{"compound": "GdAlO₃ perovskite", "lab value": "density 7.44 g/cm³ (perovskite)", "method": "r2SCAN", "distance to the convex hull [meV/atom]": 0.0, "cohesive energy (E_coh) [eV/atom]": 6.81, "theoretical density [g cm⁻³]": 7.44}
{"compound": "monoclinic Y₂WO₆", "method": "AMSET without the carriers' screening of phonons (r²SCAN's bands fitted to HSE06's, with spin-orbit coupling)", "electron mobility at 900 K (AMSET) [cm2/V·s]": 0.0, "n-type PF_max at 900 K calculated with AMSET [μW/(cm K²)]": 0.7, "thermoelectric power from AMSET for 10¹⁹ electrons/cm³ at 900 K [uV/K]": -605, "maximum n-type thermoelectric figure of merit at 900 K for an assumed κL": 0.06, "AMSET-calculated n-type mobility at 900 K along the axis with the second-highest mobility [cm2/V·s]": 0.0, "polar optical phonon scattering rate of electrons in the pure crystal at 900 K [per ps]": 913.0}
{"compound": "NbPt12Al3", "space_group": "P4/mmm", "system": "In substituting for Al (site 2 of 2), 1 in 6", "method": "r2SCAN", "substitution energy [eV]": 1.17}
{"compound": "Ba₂Bi₂O₂S₃", "space_group": "No. 12", "system": "n-type carriers", "method": "r²SCAN + spin-orbit coupling", "thermopower at room temperature for a doping level of 1e+18 cm⁻³ [uV/K]": -593, "thermopower at room temperature for a doping level of 1e+19 cm⁻³ [uV/K]": -396, "thermopower at room temperature for a doping level of 1e+20 cm⁻³ [uV/K]": -205, "thermopower at room temperature for a doping level of 1e+21 cm⁻³ [uV/K]": -32}
{"compound": "Mg₃WRh₄", "space_group": "No. 139", "method": "r2SCAN", "imaginary part of the interband dielectric function at 3 eV": 20, "imaginary part of the interband dielectric function at 5 eV": 8.5}
{"compound": "MgMoO₃", "space_group": "No. 63", "method": "r²SCAN+U", "stabilisation energy of the lowest-energy order found (collinear or non-collinear) with respect to the candidate's own magnetic order [meV per magnetic atom]": 0.0, "noncollinear stabilization energy with the crystal structure held fixed [meV per magnetic atom]": 0.0, "noncollinear stabilization energy relative to the most stable collinear configuration [meV per magnetic atom]": 0.0, "noncoplanar stabilization energy relative to the most stable coplanar or collinear spin configuration [meV per magnetic atom]": 0.0, "stabilization energy of the lowest collinear or noncollinear state relative to the ferromagnet [meV per magnetic atom]": 39, "magnetization allowing for noncollinear spins [T]": 0.00}
{"compound": "4H-SiC", "space_group": "No. 186", "system": "Mnᵢ", "method": "HSE06", "(+1/+2) defect level above the top of the valence band [eV]": 0.87, "(+1/+2) defect level below the bottom of the conduction band [eV]": 2.28, "(0/+1) defect level above the top of the valence band [eV]": 2.58, "(0/+1) defect level below the bottom of the conduction band [eV]": 0.56, "(-1/0) defect level above the top of the valence band [eV]": 2.76, "(-1/0) defect level below the bottom of the conduction band [eV]": 0.38}
{"compound": "Li2Ti2O5", "space_group": "C2/m", "method": "r²SCAN shifted to the HSE06 gap", "long-wavelength refractive index": 1.88, "ion-clamped dielectric constant": 3.53, "refractive index at a wavelength of 589 nm": 1.92, "Δn (long-wavelength limit)": 0.169, "birefringence Δn at 589 nm": 0.187, "Abbe number Vd": 29}
{"compound": "CdS", "space_group": "No. 136", "lab value": "CdS (wurtzite, P63mc): band gap 2.45 eV", "method": "LDA", "calculated E_gap [eV]": 1.32}
{"compound": "KLaZrSnO6", "space_group": "I-4", "system": "+1% biaxial strain in the (110) plane", "method": "PBEsol", "remark": "doubtful", "electron effective mass [m0]": 0.69}
{"compound": "In₂TeSe", "space_group": "No. 187", "system": "V_Te, optimal growth conditions for forming the defect", "method": "r²SCAN+rVV10 with HSE06 band edges", "formation energy at the VBM for charge state +2 [eV]": 1.74, "formation energy at the VBM for charge state +1 [eV]": 1.35, "formation energy at the VBM for charge state 0 [eV]": 0.85, "formation energy at the VBM for charge state -1 [eV]": 1.78, "formation energy at the VBM for charge state -2 [eV]": 3.00}
{"compound": "Fe₁₆SiC₄", "space_group": "No. 12", "method": "r2SCAN", "net magnetic moment μ [μB per atom]": 1.87}